compound	symmetry	method	net moment [μB per atom]
SmPtSi	No. 109	PBEsol+U	1.81
MgAgBi	Pnma	r2SCAN+rVV10	0.00
CsPuCl5	Immm	r2SCAN+U	0.57
La6YIn5	Cmmm	r²SCAN	0.13